Computed values

Compound	Space group	Theory	Energy above hull [meV/atom]	Cohesive energy [eV/atom]	States at Fermi level [per eV per atom]	Unenhanced Sommerfeld coefficient [mJ/(mol K²)]	Density [g/cm³]	Formation energy with spin-orbit coupling [eV/atom]
Rh$_3$IrGe$_4$	Pm, #6	r2SCAN	0.0	5.38	0.46	8.64	10.79	-0.499